Calculated properties

When Sn₂Y [No. 141] is calculated with r2SCAN, the conventional cell volume is 342.9 Å³, the number of formula units Z is 4 and the volume per atom is 28.57 Å³.